## LiCmTi2O6 [Pmc21, #26]
HSE06 hybrid DFT results
calculated least direct gap: 4.24 eV
calculated band gap with spin-orbit coupling: 3.63 eV

## Ag1 Er1 Te2 [P-421m, #113]
HSE06 hybrid DFT results
remark: 4f levels left out
calculated least direct gap: 1.45 eV
calculated band gap with spin-orbit coupling: 1.34 eV
calculated least direct gap with spin-orbit coupling: 1.38 eV

## C14H6Br4F4I2N6 [P-1, #2]
r2SCAN+rVV10 results
calculated least direct gap: 2.66 eV
calculated band gap with spin-orbit coupling: 2.54 eV

## Br1 I1 Se2 Zr1 [P-1, #2]
r2SCAN+rVV10 results
calculated least direct gap: 1.48 eV
calculated band gap with spin-orbit coupling: 1.35 eV

## Fr2CaCl4 [I4/mmm]
HSE06 hybrid DFT results
calculated least direct gap: 6.23 eV
calculated band gap with spin-orbit coupling: 6.08 eV
calculated least direct gap with spin-orbit coupling: 6.12 eV

## C8H11NO2S [P-1]
r2SCAN+rVV10 results
calculated least direct gap: 4.34 eV

## rubidium iron tetrafluoride (RbFeF4) [Pmmn, #59]
r2SCAN+U results
calculated least direct gap: 3.56 eV

## BiScO4 [P2/c]
HSE06 hybrid DFT results
calculated least direct gap: 2.59 eV
calculated band gap with spin-orbit coupling: 2.61 eV

## Ag2 Mn2 Np1 S6 [C2/m, #12]
HSE06 hybrid DFT results
calculated least direct gap: 0.44 eV

## cobalt(II) pyrophosphate (Co2P2O7) [P21/c, #14]
r2SCAN+U results
calculated least direct gap: 3.76 eV

## O5 Ra3 V1 [I4/mcm, #140]
r2SCAN+U results
calculated least direct gap: 1.14 eV
calculated band gap with spin-orbit coupling: 1.06 eV

## H6 I1 K1 N2 [C2/c, #15]
HSE06 hybrid DFT results
calculated least direct gap: 4.81 eV
calculated band gap with spin-orbit coupling: 4.57 eV
calculated least direct gap with spin-orbit coupling: 4.57 eV